First-principles data

## Ce5C2Cl9 (P-1)
r2SCAN+U results
ρ: 4.45 g/cm³